Compound & Symmetry & Theory & Volume of the unit cell [Å³] & Number of formula units Z \\
\hline
Y4AsP2Se & P2/m & MS-PBEl & 190.0 & 1 \\